Nb2Cr2CN2 in Imm2, no. 44
functional: r²SCAN
net magnetic moment: 0.57 μB/atom